Calculated properties

Within r2SCAN, CaLaFeVO6 (Pc) is found to have a Weiss temperature θW of -104 K.